KScF<sub>4</sub> (potassium scandium fluoride) (#12), conduction electrons by HSE06 with spin–orbit coupling => Seebeck coefficient at 300 K (doping 1e+18 per cm³) -669 μV/K, Seebeck coefficient at 300 K (doping 1e+19 per cm³) -470 μV/K, Seebeck coefficient at 300 K (doping 1e+20 per cm³) -269 μV/K, Seebeck coefficient at 300 K (doping 1e+21 per cm³) -51 μV/K
Cd<sub>2</sub>Ge<sub>2</sub>AsP<sub>3</sub> (#5), valence-band holes by HSE06 with spin–orbit coupling => Seebeck coefficient at 300 K (doping 1e+18 per cm³) 364 μV/K, Seebeck coefficient at 300 K (doping 1e+19 per cm³) 197 μV/K, Seebeck coefficient at 300 K (doping 1e+20 per cm³) 104 μV/K, Seebeck coefficient at 300 K (doping 1e+21 per cm³) 46 μV/K
Y<sub>3</sub>TaO<sub>7</sub> (yttrium tantalum oxide) (#63), valence-band holes by HSE06 with spin–orbit coupling => Seebeck coefficient at 300 K (doping 1e+18 per cm³) 574 μV/K, Seebeck coefficient at 300 K (doping 1e+19 per cm³) 377 μV/K, Seebeck coefficient at 300 K (doping 1e+20 per cm³) 189 μV/K, Seebeck coefficient at 300 K (doping 1e+21 per cm³) 66 μV/K
Bi2WO6 (C2/m), electrons by HSE06 with spin–orbit coupling => Seebeck coefficient at 300 K (doping 1e+18 per cm³) -669 μV/K, Seebeck coefficient at 300 K (doping 1e+19 per cm³) -471 μV/K, Seebeck coefficient at 300 K (doping 1e+20 per cm³) -276 μV/K, Seebeck coefficient at 300 K (doping 1e+21 per cm³) -87 μV/K
hexagonal Pr<sub>2</sub>O<sub>3</sub>, valence-band holes by HSE06 => Seebeck coefficient at 300 K (doping 1e+18 per cm³) 646 μV/K, Seebeck coefficient at 300 K (doping 1e+19 per cm³) 451 μV/K, Seebeck coefficient at 300 K (doping 1e+20 per cm³) 278 μV/K, Seebeck coefficient at 300 K (doping 1e+21 per cm³) 161 μV/K
pyrostilpnite Ag<sub>3</sub>SbS<sub>3</sub>, conduction electrons by HSE06 with spin–orbit coupling => Seebeck coefficient at 300 K (doping 1e+18 per cm³) -558 μV/K, Seebeck coefficient at 300 K (doping 1e+19 per cm³) -363 μV/K, Seebeck coefficient at 300 K (doping 1e+20 per cm³) -189 μV/K, Seebeck coefficient at 300 K (doping 1e+21 per cm³) -68 μV/K
Sm(OH)2Cl (Pnma), holes by r2SCAN with spin–orbit coupling => Seebeck coefficient at 300 K (doping 1e+18 per cm³) 584 μV/K, Seebeck coefficient at 300 K (doping 1e+19 per cm³) 387 μV/K, Seebeck coefficient at 300 K (doping 1e+20 per cm³) 204 μV/K, Seebeck coefficient at 300 K (doping 1e+21 per cm³) 80 μV/K
RbScCr<sub>2</sub>O<sub>8</sub> (rubidium scandium chromium oxide) (#12), valence-band holes by HSE06 with spin–orbit coupling => Seebeck coefficient at 300 K (doping 1e+18 per cm³) 678 μV/K, Seebeck coefficient at 300 K (doping 1e+19 per cm³) 480 μV/K, Seebeck coefficient at 300 K (doping 1e+20 per cm³) 283 μV/K, Seebeck coefficient at 300 K (doping 1e+21 per cm³) 102 μV/K
Ba<sub>2</sub>BN<sub>2</sub>F (#62), conduction electrons by HSE06 with spin–orbit coupling => Seebeck coefficient at 300 K (doping 1e+18 per cm³) -512 μV/K, Seebeck coefficient at 300 K (doping 1e+19 per cm³) -319 μV/K, Seebeck coefficient at 300 K (doping 1e+20 per cm³) -166 μV/K, Seebeck coefficient at 300 K (doping 1e+21 per cm³) -64 μV/K
Ba<sub>3</sub>Sr<sub>4</sub>O<sub>7</sub> (barium strontium oxide) (#71), conduction electrons by HSE06 with spin–orbit coupling => Seebeck coefficient at 300 K (doping 1e+18 per cm³) -515 μV/K, Seebeck coefficient at 300 K (doping 1e+19 per cm³) -318 μV/K, Seebeck coefficient at 300 K (doping 1e+20 per cm³) -134 μV/K, Seebeck coefficient at 300 K (doping 1e+21 per cm³) -36 μV/K
Ca<sub>3</sub>Si<sub>2</sub>P<sub>4</sub> (#14), conduction electrons by HSE06 with spin–orbit coupling => Seebeck coefficient at 300 K (doping 1e+18 per cm³) -534 μV/K, Seebeck coefficient at 300 K (doping 1e+19 per cm³) -337 μV/K, Seebeck coefficient at 300 K (doping 1e+20 per cm³) -150 μV/K, Seebeck coefficient at 300 K (doping 1e+21 per cm³) -37 μV/K
Ca<sub>3</sub>Al<sub>2</sub>As<sub>4</sub> (calcium aluminum arsenide) (#15), conduction electrons by r2SCAN with spin–orbit coupling => Seebeck coefficient at 300 K (doping 1e+18 per cm³) -523 μV/K, Seebeck coefficient at 300 K (doping 1e+19 per cm³) -326 μV/K, Seebeck coefficient at 300 K (doping 1e+20 per cm³) -142 μV/K, Seebeck coefficient at 300 K (doping 1e+21 per cm³) -74 μV/K
MgNi<sub>3</sub>B<sub>2</sub> (magnesium nickel boride) (#181), valence-band holes by r2SCAN with spin–orbit coupling (remark: The undoped crystal's own electrons and holes change the coefficient by 10 μV/K or more up to 10²¹ per cm³ at 300 K, up to 10²¹ at 600 K and up to 10²¹ at 900 K, and the second set's often at heavier doping and lower temperature too. Those values hang on the overlap, and on giving electrons and holes the same relaxation time. r2SCAN can close a real gap) => Seebeck coefficient at 300 K (doping 1e+18 per cm³) 28 μV/K, Seebeck coefficient at 300 K (doping 1e+19 per cm³) 28 μV/K, Seebeck coefficient at 300 K (doping 1e+20 per cm³) 30 μV/K, Seebeck coefficient at 300 K (doping 1e+21 per cm³) 42 μV/K
MgZnTe2 (P-4m2), holes by HSE06 with spin–orbit coupling => Seebeck coefficient at 300 K (doping 1e+18 per cm³) 495 μV/K, Seebeck coefficient at 300 K (doping 1e+19 per cm³) 301 μV/K, Seebeck coefficient at 300 K (doping 1e+20 per cm³) 130 μV/K, Seebeck coefficient at 300 K (doping 1e+21 per cm³) 37 μV/K
Sr<sub>6</sub>HfO<sub>8</sub> (strontium hafnium oxide) (#225), valence-band holes by HSE06 with spin–orbit coupling => Seebeck coefficient at 300 K (doping 1e+18 per cm³) 776 μV/K, Seebeck coefficient at 300 K (doping 1e+19 per cm³) 578 μV/K, Seebeck coefficient at 300 K (doping 1e+20 per cm³) 381 μV/K, Seebeck coefficient at 300 K (doping 1e+21 per cm³) 192 μV/K
Ba<sub>6</sub>Sc<sub>2</sub>W<sub>3</sub>O<sub>18</sub> (barium scandium tungsten oxide) (#166), conduction electrons by HSE06 with spin–orbit coupling => Seebeck coefficient at 300 K (doping 1e+18 per cm³) -712 μV/K, Seebeck coefficient at 300 K (doping 1e+19 per cm³) -514 μV/K, Seebeck coefficient at 300 K (doping 1e+20 per cm³) -321 μV/K, Seebeck coefficient at 300 K (doping 1e+21 per cm³) -133 μV/K
Sr<sub>2</sub>AgCuSe<sub>2</sub>F<sub>2</sub> (#115), conduction electrons by HSE06 with spin–orbit coupling => Seebeck coefficient at 300 K (doping 1e+18 per cm³) -335 μV/K, Seebeck coefficient at 300 K (doping 1e+19 per cm³) -154 μV/K, Seebeck coefficient at 300 K (doping 1e+20 per cm³) -43 μV/K
CuMg<sub>14</sub>AlO<sub>16</sub> (copper magnesium aluminum oxide) (#47), valence-band holes by r2SCAN with spin–orbit coupling (remark: The undoped crystal's own electrons and holes change the coefficient by 10 μV/K or more up to 10¹⁸ per cm³ at 900 K, and the second set's often at heavier doping and lower temperature too. Those values hang on the gap, and on giving electrons and holes the same relaxation time. r2SCAN usually makes a gap too narrow. HSE06 gives these bands a gap of 2.64 eV) => Seebeck coefficient at 300 K (doping 1e+18 per cm³) 698 μV/K, Seebeck coefficient at 300 K (doping 1e+19 per cm³) 500 μV/K, Seebeck coefficient at 300 K (doping 1e+20 per cm³) 300 μV/K, Seebeck coefficient at 300 K (doping 1e+21 per cm³) 89 μV/K
YScF<sub>6</sub> (yttrium scandium fluoride) (#225), conduction electrons by HSE06 with spin–orbit coupling => Seebeck coefficient at 300 K (doping 1e+18 per cm³) -746 μV/K, Seebeck coefficient at 300 K (doping 1e+19 per cm³) -548 μV/K, Seebeck coefficient at 300 K (doping 1e+20 per cm³) -351 μV/K, Seebeck coefficient at 300 K (doping 1e+21 per cm³) -164 μV/K
sulvanite Cu3NbS4 (P-43m), electrons by r2SCAN with spin–orbit coupling => Seebeck coefficient at 300 K (doping 1e+18 per cm³) -621 μV/K, Seebeck coefficient at 300 K (doping 1e+19 per cm³) -423 μV/K, Seebeck coefficient at 300 K (doping 1e+20 per cm³) -230 μV/K, Seebeck coefficient at 300 K (doping 1e+21 per cm³) -79 μV/K
AgBi<sub>2</sub>S<sub>3</sub>Cl (#11), valence-band holes by HSE06 with spin–orbit coupling => Seebeck coefficient at 300 K (doping 1e+18 per cm³) 634 μV/K, Seebeck coefficient at 300 K (doping 1e+19 per cm³) 437 μV/K, Seebeck coefficient at 300 K (doping 1e+20 per cm³) 250 μV/K, Seebeck coefficient at 300 K (doping 1e+21 per cm³) 85 μV/K
MgCdS<sub>2</sub> (magnesium cadmium sulfide) (#8), valence-band holes by r2SCAN with spin–orbit coupling => Seebeck coefficient at 300 K (doping 1e+18 per cm³) 564 μV/K, Seebeck coefficient at 300 K (doping 1e+19 per cm³) 368 μV/K, Seebeck coefficient at 300 K (doping 1e+20 per cm³) 196 μV/K, Seebeck coefficient at 300 K (doping 1e+21 per cm³) 93 μV/K
CaCO3 (P321), electrons by r2SCAN with spin–orbit coupling => Seebeck coefficient at 300 K (doping 1e+18 per cm³) -582 μV/K, Seebeck coefficient at 300 K (doping 1e+19 per cm³) -385 μV/K, Seebeck coefficient at 300 K (doping 1e+20 per cm³) -201 μV/K, Seebeck coefficient at 300 K (doping 1e+21 per cm³) -90 μV/K
ZrVO<sub>4</sub>F (#12), conduction electrons by HSE06 with spin–orbit coupling => Seebeck coefficient at 300 K (doping 1e+18 per cm³) -558 μV/K, Seebeck coefficient at 300 K (doping 1e+19 per cm³) -361 μV/K, Seebeck coefficient at 300 K (doping 1e+20 per cm³) -175 μV/K, Seebeck coefficient at 300 K (doping 1e+21 per cm³) -50 μV/K
Y3CuO6 (P-1), holes by HSE06 with spin–orbit coupling => Seebeck coefficient at 300 K (doping 1e+18 per cm³) 697 μV/K, Seebeck coefficient at 300 K (doping 1e+19 per cm³) 499 μV/K, Seebeck coefficient at 300 K (doping 1e+20 per cm³) 300 μV/K, Seebeck coefficient at 300 K (doping 1e+21 per cm³) 100 μV/K
double perovskite Ba<sub>2</sub>YTaO<sub>6</sub> (#225), valence-band holes by r2SCAN with spin–orbit coupling => Seebeck coefficient at 300 K (doping 1e+18 per cm³) 750 μV/K, Seebeck coefficient at 300 K (doping 1e+19 per cm³) 552 μV/K, Seebeck coefficient at 300 K (doping 1e+20 per cm³) 355 μV/K, Seebeck coefficient at 300 K (doping 1e+21 per cm³) 168 μV/K
CaYCuSe2S (Cmcm), electrons by HSE06 with spin–orbit coupling => Seebeck coefficient at 300 K (doping 1e+18 per cm³) -437 μV/K, Seebeck coefficient at 300 K (doping 1e+19 per cm³) -244 μV/K, Seebeck coefficient at 300 K (doping 1e+20 per cm³) -87 μV/K
Zr<sub>2</sub>NiAs<sub>2</sub> (zirconium nickel arsenide) (#194), conduction electrons by r2SCAN with spin–orbit coupling (remark: The undoped crystal's own electrons and holes change the coefficient by 10 μV/K or more up to 10²¹ per cm³ at 300 K, up to 10²¹ at 600 K and up to 10²¹ at 900 K, and the second set's often at heavier doping and lower temperature too. Those values hang on the overlap, and on giving electrons and holes the same relaxation time. r2SCAN can close a real gap. HSE06 gives these bands no gap) => Seebeck coefficient at 300 K (doping 1e+18 per cm³) -16 μV/K, Seebeck coefficient at 300 K (doping 1e+19 per cm³) -17 μV/K, Seebeck coefficient at 300 K (doping 1e+20 per cm³) -17 μV/K, Seebeck coefficient at 300 K (doping 1e+21 per cm³) -23 μV/K
BaPbSi2O6 (Cmcm), electrons by HSE06 with spin–orbit coupling => Seebeck coefficient at 300 K (doping 1e+18 per cm³) -631 μV/K, Seebeck coefficient at 300 K (doping 1e+19 per cm³) -433 μV/K, Seebeck coefficient at 300 K (doping 1e+20 per cm³) -237 μV/K, Seebeck coefficient at 300 K (doping 1e+21 per cm³) -59 μV/K
Cu<sub>2</sub>ZnSnS<sub>4</sub> (copper zinc tin sulfide) (#111), valence-band holes by r2SCAN with spin–orbit coupling (remark: The undoped crystal's own electrons and holes change the coefficient by 10 μV/K or more up to 10¹⁸ per cm³ at 300 K, up to 10²⁰ at 600 K and up to 10²⁰ at 900 K, and the second set's often at heavier doping and lower temperature too. Those values, of which some even have their sign reversed, hang on the gap, and on giving electrons and holes the same relaxation time. r2SCAN usually makes a gap too narrow. HSE06 gives these bands a gap of 0.98 eV) => Seebeck coefficient at 300 K (doping 1e+18 per cm³) 299 μV/K, Seebeck coefficient at 300 K (doping 1e+19 per cm³) 355 μV/K, Seebeck coefficient at 300 K (doping 1e+20 per cm³) 185 μV/K, Seebeck coefficient at 300 K (doping 1e+21 per cm³) 72 μV/K
beta-K<sub>2</sub>CO<sub>3</sub>, valence-band holes by r2SCAN with spin–orbit coupling (remark: The holes are so heavy that they may hop rather than move in bands, which the calculation assumes) => Seebeck coefficient at 300 K (doping 1e+18 per cm³) 774 μV/K, Seebeck coefficient at 300 K (doping 1e+19 per cm³) 576 μV/K, Seebeck coefficient at 300 K (doping 1e+20 per cm³) 378 μV/K, Seebeck coefficient at 300 K (doping 1e+21 per cm³) 182 μV/K
TlBF<sub>4</sub> (#62), valence-band holes by r2SCAN with spin–orbit coupling => Seebeck coefficient at 300 K (doping 1e+18 per cm³) 702 μV/K, Seebeck coefficient at 300 K (doping 1e+19 per cm³) 504 μV/K, Seebeck coefficient at 300 K (doping 1e+20 per cm³) 308 μV/K, Seebeck coefficient at 300 K (doping 1e+21 per cm³) 135 μV/K